First-principles data

With r2SCAN+rVV10 with HSE06 band edges, we obtain for In vacancy in InGaAlSb3 (space group Imm2) (remark: further charges may be stable) a transition level above valence band (+1/-1) of 0.18 eV, a transition level below conduction band (+1/-1) of 0.77 eV, a transition level above valence band (-1/-2) of 0.33 eV, a transition level below conduction band (-1/-2) of 0.62 eV, a transition level above valence band (-2/-3) of 0.58 eV and a transition level below conduction band (-2/-3) of 0.37 eV.

With r2SCAN+rVV10, we obtain for BrH phase III a bulk modulus of 8 GPa.

Calculations on conduction-band electrons in elpasolite F6GaKRb2 with HSE06 + spin-orbit coupling yield a Seebeck coefficient at 300 K (doping 1e+18 per cm³) of -404 μV/K, a Seebeck coefficient at 300 K (doping 1e+19 per cm³) of -213 μV/K and a Seebeck coefficient at 300 K (doping 1e+20 per cm³) of -69 μV/K.

Calculations on Te2S3Cl (space group P-1) with r2SCAN+rVV10 yield an energy above hull of 32 meV/atom, a cohesive energy of 2.74 eV/atom, a density of 3.94 g/cm³ and a formation energy with spin-orbit coupling of -0.139 eV/atom.

Calculations on cubic CTi3V3 (space group Fd-3m, cubic) with DFT-r2SCAN yield a magnetisation of 0.081 T and a spin polarisation at Fermi level of -11 %.

Calculations on Pm-3m SrTiO3(110) on R-3m Sr3V2O8(01-12) with r2SCAN+rVV10 with HSE06 band edges yield a valence offset (film less substrate) of 0.677 eV and a conduction offset (film less substrate) of -1.22 eV.

With r2SCAN+rVV10 with HSE06 band edges, we obtain for a BaTiO3 (11-20) (R3m)/AgCuS (010) (Cmcm) stack a valence offset (film less substrate) of -2.32 eV and a conduction offset (film less substrate) of 0.22 eV.

Calculations on a vanadium substitutional on La in rhombohedral FLaO (space group R-3m, rhombohedral) with DFT-HSE06 yield a transition level above valence band (-1/-2) of 4.97 eV, a transition level below conduction band (-1/-2) of 0.88 eV, a transition level above valence band (-2/-3) of 5.60 eV and a transition level below conduction band (-2/-3) of 0.25 eV.

With DFT-r2SCAN, we obtain for orthorhombic Al2Bi2Ga2O9(100) surface (space group Pbam, orthorhombic) (Bi termination above Ga, from the bulk band edges) a surface ionization energy of 5.04 eV.

Calculations on orthorhombic Ge2LaSr (space group Pmc21, orthorhombic) with DFT-r2SCAN yield an electrons per atom (filled shells, Ge 4p) of 3.1 and a band centre from the Fermi level (filled shells, Ge 4p) of -2.41 eV.

Calculations on an Ag substitutional on In in tetragonal InIr2W (space group P4/mmm, tetragonal) (1 out of 8) with DFT-r2SCAN yield a density of states within about 0.4 eV of the Fermi level of 0.461 states/eV per atom.

Calculations on a H interstitial in tetragonal BaP2Si2 (space group P42mc, tetragonal) (growth conditions giving the lowest defect formation energy) with r2SCAN with HSE06 band edges yield a formation energy with Fermi level in mid gap of 1.41 eV.

With r2SCAN+rVV10, we obtain for monoclinic AsBa2SbZn (space group P21/m, monoclinic) a vibrational free energy (50 K) of 18 meV/atom, a vibrational free energy (100 K) of 10 meV/atom, a vibrational free energy (200 K) of -20 meV/atom, a vibrational free energy (298 K) of -62 meV/atom, a vibrational free energy (600 K) of -234 meV/atom and a vibrational free energy (1000 K) of -523 meV/atom.

With r2SCAN+U, we obtain for triclinic Ca9Co4O24Y3 (space group P1, triclinic) an effective density of valence states at 300 K of 3.5e+20 per cm³, a distance to the next valence band of its spin of 0.01 eV and a distance to the valence top of the other spin of 0.11 eV.

With DFT-r2SCAN, we obtain for tetragonal Cu2Sr5Zn (space group I4/mcm, tetragonal) (remark: metallic, and in good metals electrons carry most of the heat) a bulk over shear modulus of 2.01, a longitudinal sound speed of 3.15 km/s, a transverse sound speed of 1.72 km/s, a mean sound speed of 1.92 km/s, a Debye temperature of 177 K and a minimum lattice thermal conductivity of 0.35 W/(m K).

With DFT-r2SCAN, we obtain for VNi4Pd3 (space group I4/mmm) a mean interband ε2 from 800 to 2500 nm of 83.

Calculations on monoclinic Cl2Co3O10Se4 (space group C2/m, monoclinic) with r2SCAN+U yield a magnetisation of 0.12 T.

Calculations on tetragonal CaPbRh2Tl (space group I4mm, tetragonal) (P = 5 GPa) with OFR2 yield a volume of 21.1 Å³/atom.

With PET-OMat-S (machine-learned potential), we obtain for orthorhombic ordered Ga0.25Al0.75P0.5As0.5 (space group Amm2, orthorhombic) ((010)-plane biaxial strain: -0.8%) a volume of 21.9 Å³/atom.

With r2SCAN+D3(BJ), we obtain for I2Br (space group C2) (+1% uniaxial strain along [100], other dimensions held) (remark: doubtful) a hole mass (harmonic mean over directions) of 0.977 m_e.

Calculations on tetragonal FeSn4 (space group I4/mmm, tetragonal) with HSE12s yield a volume of 22.5 Å³/atom.

Calculations on trigonal ILaNi (space group P-3m1, trigonal) with r2SCAN+rVV10 yield a net magnetic moment of 0.00 μB/atom.

With r2SCAN with HSE06 band edges, we obtain for a Ce substitutional on Mg in monoclinic GeMgN2 (space group Cm, monoclinic) (Wyckoff position 2a at (0.25, 0, 0.75), chemical potentials set by the host's decomposition phases) (remark: further charges may be stable) a formation energy with Fermi level at valence band top (charge +2) of -0.34 eV and a formation energy with Fermi level at valence band top (charge +1) of 0.84 eV.

With DD-RSH-CAM, we obtain for a Li substitutional on Mg in LiNbO3-type MgO3Sn (remark: further charges may be stable) a transition level above valence band (0/-1) of 2.23 eV and a transition level below conduction band (0/-1) of 3.33 eV.

With r2SCAN+rVV10, we obtain for monoclinic BiRhSr (space group P21/c, monoclinic) an interband ε2 (3 eV) of 9.3 and an interband ε2 (5 eV) of 6.6.

Calculations on a Pm substitutional on Na in tetragonal NaPZn (space group P4/nmm, tetragonal) with r2SCAN with HSE06 band edges (remark: further charges may be stable) yield a zero phonon line (hole capture at charge +1) of 1.22 eV, a relaxation energy (hole capture at charge +1) of 0.17 eV, an emission peak if radiative (hole capture at charge +1) of 1.05 eV and an emission width at 300 K (hole capture at charge +1) of 0.22 eV.

Calculations on cubic CoF6MgTl2 (space group Fm-3m, cubic) with r2SCAN+U yield a largest spin moment within a sphere of 2.68 μB.

Calculations on amorphous In60Sn35Ga5 oxide with r2SCAN+rVV10 (remark: a learned potential made the glass) yield an electronic dielectric constant of 4.33 and a static dielectric constant of 15.5.

With DFT-r2SCAN, we obtain for NiAs-type ScTe a volume of 25.7 Å³/atom.

With PET-OMat-S (machine-learned potential), we obtain for triclinic F6PdSc (space group P-1, triclinic) a shear modulus (Hill average) of 21.60 GPa, a Young's modulus (Hill average) of 47.89 GPa, a Poisson's ratio (Hill average) of 0.109, a longitudinal speed of sound in a polycrystal of 3.621 km/s, a transverse speed of sound in a polycrystal of 2.399 km/s and an elastic Debye temperature of 319.1 K.

Calculations on the (001) surface plane of stoiberite (Cu5O10V2) (Cu termination above 2 O, CuO and CuVO, from the bulk band edges) with DFT-r2SCAN yield a surface ionization energy of 6.24 eV.

With r2SCAN with HSE06 band edges, we obtain for a H interstitial in monoclinic BaRh2Si9 (space group C2/c, monoclinic) (growth conditions giving the lowest defect formation energy) a formation energy with Fermi level at valence band top (charge +1) of 0.90 eV and a formation energy with Fermi level at valence band top (charge 0) of 1.24 eV.